Simulation summary

compound, symmetry, system, functional, unoccupied surface-state position below the conduction band edge [eV], isotropic surface stress f (tensile positive) [N/m]
orthorhombic Ca3AsN(121), -, "outermost layer 4 Ca, subsurface Ca", r2SCAN meta-GGA, 0.56, 0.7
Ga7AlSb8 (gallium aluminum antimonide), F-43m, "(100) surface plane, outermost layer half a layer of Ga, subsurface 4 Sb", r2SCAN+rVV10, 0.20, 0.2
Ca2SnSe3, P-3m1, "(0001) surface, ending in half a plane of Sn over Se", r2SCAN+rVV10, 0.40, 0.5
Ba2SrSb2 (barium strontium antimonide), P21/c, "(010) surface plane, outermost layer Ba, subsurface Ba and Sr", r2SCAN+rVV10, 0.11, 0.0
BiCuS2 (bismuth copper sulfide), Pnma, "(100) surface plane, outermost layer S, subsurface S and Bi2Cu2", r2SCAN+rVV10, 0.46, 1.2
Sr2Mn3(HPO4)2(PO4)2, P21/c, "(10-1) surface, ending in O over O and Sr", r2SCAN+U, 0.48, 0.0
CaCd2P2 (calcium cadmium phosphide), P-3m1, "(10-10) surface plane, outermost layer half a layer of Ca, subsurface CdP", r2SCAN meta-GGA, 0.16, -0.3
O8 Sc1 Se2 V1(010), P21/c, "outermost layer O, subsurface Sc", r2SCAN meta-GGA, 0.22, 0.5
Nb1 P2 S8(001), P-4n2, "outermost layer S, subsurface 2 S, P and S", r2SCAN meta-GGA, 0.16, -0.2
Ba4 O1 Rb1 Sb3(100), I4/mcm, "outermost layer 2 Ba, subsurface Sb", r2SCAN+rVV10, 0.23, 0.3